AgBiVO5 (space group C2/c)
functional: r2SCAN meta-GGA
wavelength at the reflectance minimum: 610 nm
reflectance at the dip: 14 %

V4Al41 (space group F-43m)
functional: r2SCAN meta-GGA
wavelength at the reflectance minimum: 540 nm
reflectance at the dip: 69 %